At the evGW@r2SCAN level, vanadium pentafluoride [#85] (3 GPa) shows a theoretical smallest direct gap of 9.356 eV.
According to SevenNet-0 (machine-learned potential), Au2CuSn [R3m] has a formation energy of -0.1 eV/atom.
According to r2SCAN meta-GGA, MgHgO2 [R-3m] has a quadrupole coupling size (O) of 8.41 MHz and a highest NQR line (O) of 2.52 MHz.
According to HSE06 hybrid DFT, SrFe₂O(BO₃)₂ [#155] has a sizes of the largest moments within atomic spheres (Fe) of 3.72 μB.
At the r2SCAN+rVV10 with HSE06 band edges level, interstitial Y in YScSe3 [C2/m] (in the growth that favours it most) (remark: further charges may be stable) shows a formation energy with Fermi level in mid gap of -1.32 eV.
According to r2SCAN meta-GGA, MgHf2Ru5B2 [P4/mbm] has a mean Bader basin volume (Mg) of 4.9 Å³, a mean Bader basin volume (Hf) of 12.4 Å³, a mean Bader basin volume (Ru) of 17.9 Å³ and a mean Bader basin volume (B) of 7.6 Å³.
According to r2SCAN meta-GGA, SrBe₂F₆ [#15] has a field gradient Vzz (Sr) of 4.33 ×10²¹ V/m², a field gradient's asymmetry (Sr) of 0.44, a quadrupole coupling size (Sr) of 31.9 MHz, a highest NQR line (Sr) of 5.23 MHz, a field gradient Vzz (Be) of -0.31 ×10²¹ V/m² and a field gradient's asymmetry (Be) of 0.56.
According to r2SCAN meta-GGA, BiInAl₂S₆ [#15] has a hole mass (at 13° from the normal to the bc plane) of 0.77 m_e, a hole mass (along b) of 1.7 m_e and a hole mass (at 13° from c) of 1.9 m_e.
According to r2SCAN with HSE06 band edges, Sc₂Pt in contact with 6H-SiC(0001) (remark: this method failed its lab check) has an electron barrier of 0.95 eV and a hole barrier of 1.96 eV.
At the r2SCAN+rVV10 level, Pnma NiSi(001) on P63/mmc BaAgSb(10-10) shows a shortest distance across of 2.46 Å and an interface dipole of 0.93 eV.
According to r2SCAN+U+rVV10, MoSeCl₃ [#15] has a mean Bader charge (Mo) of 1.67 e, a mean Bader charge (Se) of -0.02 e and a mean Bader charge (Cl) of -0.55 e.
At the r2SCAN+rVV10 level, BeSnAsP [#24] shows a formation energy of -0.3 eV/atom.
According to MS-PBEl, LaAsTe [#62] has a formation energy of -1.3 eV/atom.
At the r2SCAN meta-GGA level, BaHo2PdO5 [P4/mbm] shows an electrons per atom (filled shells, O 2p) of 5.0 and a band centre from the valence band top (filled shells, O 2p) of -2.62 eV.
At the PET-OMat-S (machine-learned potential) level, CdZn₂SeTeS [#8] shows a lowest optical phonon at the zone centre (negative if imaginary) of 29.64 cm⁻¹.
According to r2SCAN meta-GGA, CaY₅In₃ [#193] has a theoretical band gap of 0.0 eV.
At the HSE06 hybrid DFT level, CaMn2O4-type trimanganese tetraoxide shows a theoretical least direct gap of 2.56 eV.
At the DFT (PBEsol) level, a (331)-oriented beryllium molybdate surface [#216] (remark: may be polar) shows a surface energy of 0.4 J/m2.
According to DFT (PBEsol), Cd₃In₃P₃Se₂S [#8] (1.5 GPa) (remark: without LO-TO splitting) has a highest zone-center phonon of 350 cm-1.
At the HSE06 hybrid DFT level, Gd₃MoO₇ [#62] shows a theoretical least direct gap of 1.67 eV.
According to HSE06 hybrid DFT, Cr(NH3)4(OH)Cl2·2H2O [P-1] has a theoretical least direct gap of 5.62 eV.
According to r2SCAN meta-GGA, orthorhombic perovskite EuNbO₃ has a density of 7.51 g/cm³.
According to r2SCAN meta-GGA, Sc₃RhAl₃Ge₂ [#189] has a wavelength (dip in reflectance) of 420 nm and a reflectance (dip in reflectance) of 47 %.
At the HSE06 hybrid DFT level, Fr2KPdF6 [I4/mmm] shows a theoretical band gap of 2.9 eV.